DFT results

When 2H-tantalum disulphide is calculated with rev-vdW-DF2, the unit cell volume is 114.9 Å³ and the number of atoms in the cell is 6.
When ordered CdS0.8Se0.2 in Imm2, no. 44 is calculated with Stillinger-Weber (force field), the unit cell volume is 507.7 Å³ and the number of atoms in the cell is 20.
When KCuSe4 in P2_13, no. 198 is calculated with r2SCAN meta-GGA, the cell volume V (Z = 4) is 745.4 Å³.
We ran r2SCAN meta-GGA on ordered Cs0.5Rb0.5TcF6 in R-3m, no. 166 and found that its volume of the conventional unit cell (hexagonal axes, 48 atoms) is 817.4 Å³.
When Fe2TiO5 (iron(III) titanate) in Cc, no. 9 is calculated with HSE06 hybrid DFT, the conventional cell volume is 328.6 Å³ and the number of atoms in the cell is 32.
When In4Sn in P4/nbm, no. 125 is calculated with PET-OMAD-S (machine-learned potential), the cell volume V is 271.1 Å³ and the number of formula units Z is 2.
We ran HSE06 hybrid DFT on GaAlNP in P3m1, no. 156 and found that its conventional cell volume is 61.78 Å³ and its number of formula units Z is 1.
When KInW2O8 (potassium indium double tungstate) in P-3m1, no. 164 is calculated with r2SCAN meta-GGA, the unit cell volume (Z = 1) is 213.6 Å³ and the volume per atom is 17.80 Å³.
When AlNi in C2/m is calculated with PET-MAD-S 1.6 (machine-learned potential), the unit-cell volume is 95.15 Å³ and the number of formula units Z is 4.
We ran r2SCAN meta-GGA on Zr2Pt3 in Cmcm and found that its unit-cell volume is 359.6 Å³ and its number of formula units Z is 4.
When rutile-type ZrO2 in P42/mnm is calculated with DFT (PBEsol), the unit cell volume (Z = 2) is 76.52 Å³.
When Mg2Pd5P2 in P4/mmm, no. 123 is calculated with r2SCAN+rVV10, the cell volume is 136.4 Å³, the number of formula units Z is 1 and the volume per atom is 15.16 Å³.
When LiLaO(OH)2 in Fmmm is calculated with HSE06 hybrid DFT, the unit cell volume is 676.5 Å³ and the number of formula units Z is 8.
We ran r2SCAN+rVV10 on MgGa2Se2S2 in R-3m and found that its volume of the conventional unit cell (hexagonal axes) is 471.9 Å³ and its number of atoms in the cell is 21.
When CsAcSeTe in R3m, no. 160 is calculated with DFT (PBEsol), the unit cell volume (hexagonal axes, 12 atoms) is 488.3 Å³.
We ran HSE06+D3(BJ) on BiGaSb2S6 in R3m, no. 160 and found that its volume of the conventional unit cell (hexagonal axes, Z = 3) is 663.4 Å³.